{"formula": "ordered Mg2LaAl0.5In0.5O", "sg": "I4/mmm", "xc": "vdW-DF-C09", "cell volume [Å³]": 408.1, "number of atoms in the cell": 20, "volume per atom [Å³]": 20.41}
{"formula": "ordered MnSe0.5Te0.5", "sg": "P-6m2", "xc": "MACE-MPA-0 (machine-learned potential)", "cell volume (4 atoms) [Å³]": 87.08, "volume per atom [Å³]": 21.77}
{"formula": "MgRhSb", "sg": "F-43m", "xc": "r2SCAN", "unit cell volume (12 atoms) [Å³]": 238.5}
{"formula": "Hf3RhSi3", "sg": "Cmcm", "xc": "r2SCAN", "volume of the unit cell [Å³]": 459.5, "number of atoms in the cell": 28, "volume per atom [Å³]": 16.41}
{"formula": "Zn2SnS2Cl4", "sg": "P-4m2", "xc": "r2SCAN+rVV10", "cell volume (9 atoms) [Å³]": 221.2, "volume per atom [Å³]": 24.58}
{"formula": "TiTaAgCu2", "sg": "I4mm", "xc": "MACE-MPA-0 (machine-learned potential)", "cell volume V [Å³]": 153.2, "number of atoms in the cell": 10, "volume per atom [Å³]": 15.32}
{"formula": "Sr2AlTaO6", "sg": "P4/mmm", "xc": "PBEsol", "cell volume V [Å³]": 120.1, "number of atoms in the cell": 10}
{"formula": "GePbCSn", "sg": "P3m1", "xc": "rev-vdW-DF2", "unit cell volume [Å³]": 184.6, "number of formula units Z": 2}
{"formula": "SnGeSe2S", "sg": "P21", "xc": "r2SCAN+rVV10", "volume of the unit cell (20 atoms) [Å³]": 530.6, "volume per atom [Å³]": 26.53}
{"formula": "Ba6PuO8", "sg": "Fm-3m", "xc": "r2SCAN", "cell volume (60 atoms) [Å³]": 1292}
{"formula": "Pd4Ag4AlGa", "sg": "Cmmm", "xc": "r2SCAN-L", "cell volume V [Å³]": 317.6, "number of formula units Z": 2}
{"formula": "Sn4SiGe5", "sg": "Imm2", "xc": "MACE-MPA-0 (machine-learned potential)", "cell volume [Å³]": 548.7, "number of formula units Z": 2}
{"formula": "2H delafossite CuAlO2", "xc": "AM05", "unit cell volume [Å³]": 80.04, "number of atoms in the cell": 8, "volume per atom [Å³]": 10.00}
{"formula": "ordered Rb3Au2Br0.5Cl0.5", "sg": "I4/mmm", "xc": "MACE-MPA-0 (machine-learned potential)", "cell volume (24 atoms) [Å³]": 851.4}
{"formula": "CoAg8", "sg": "I4/mmm", "xc": "r2SCAN", "unit cell volume (Z = 2) [Å³]": 302.5}
{"formula": "Zr15GeO32", "sg": "P1", "xc": "PBEsol", "volume of the unit cell [Å³]": 529.4, "number of formula units Z": 1}
{"formula": "Ga3AsTeSe2", "sg": "Cm", "xc": "rev-vdW-DF2", "cell volume V [Å³]": 365.3, "number of atoms in the cell": 14}
{"formula": "beta-GaN", "xc": "PBEsol", "cell volume V [Å³]": 90.90, "number of formula units Z": 4}
{"formula": "CsCl-type LiAg", "sg": "Pm-3m", "xc": "PBE", "conventional cell volume (2 atoms) [Å³]": 32.06}
{"formula": "NiAs-type TiAs", "xc": "LDA", "volume of the conventional unit cell [Å³]": 66.77, "number of atoms in the cell": 4, "volume per atom [Å³]": 16.69}
{"formula": "NaLaSe2", "sg": "R-3m", "xc": "HSE06", "unit cell volume (hexagonal axes, Z = 3) [Å³]": 343.6}
{"formula": "Hf4ZnInN2", "sg": "P-6m2", "xc": "r2SCAN", "volume of the conventional unit cell [Å³]": 128.9, "number of atoms in the cell": 8}
{"formula": "TlBaLuF6", "sg": "P-6", "xc": "r2SCAN", "unit-cell volume (Z = 1) [Å³]": 138.2}
{"formula": "antifluorite K2Se", "sg": "Fm-3m", "xc": "PBEsol+D3(BJ)", "cell volume V (12 atoms) [Å³]": 417.3}
{"formula": "hexagonal La2O3", "sg": "P-3m1", "xc": "SevenNet-0 (machine-learned potential)", "unit cell volume (Z = 1) [Å³]": 83.08, "volume per atom [Å³]": 16.62}
{"formula": "RbAc2CuSeS3", "sg": "Cmcm", "xc": "r2SCAN", "unit cell volume [Å³]": 952.3, "number of atoms in the cell": 32}
{"formula": "Cu23O12", "sg": "P-3m1", "xc": "r2SCAN+U+rVV10", "volume of the conventional unit cell [Å³]": 449.1, "number of formula units Z": 1}
{"formula": "AlTa3N6", "sg": "Cm", "xc": "r2SCAN", "volume of the conventional unit cell (20 atoms) [Å³]": 257.4}
{"formula": "BeZn4S5", "sg": "I-4m2", "xc": "r2SCAN", "cell volume V [Å³]": 369.7, "number of formula units Z": 2, "volume per atom [Å³]": 18.49}
{"formula": "NaScTe2", "sg": "P63/mmc", "xc": "LDA", "unit cell volume [Å³]": 218.3, "number of formula units Z": 2}
{"formula": "B1 HfN", "xc": "LDA", "volume of the unit cell [Å³]": 89.10, "number of atoms in the cell": 8, "volume per atom [Å³]": 11.14}
{"formula": "MnNi6H3", "sg": "R3", "xc": "r2SCAN", "volume of the conventional unit cell (hexagonal axes) [Å³]": 247.5, "number of atoms in the cell": 30}